First-principles data

Dy4B4O11F2 [C2/c] by r²SCAN -> V_zz(F) -2.79 ×10²¹ V/m², F-site field-gradient asymmetry parameter 0.59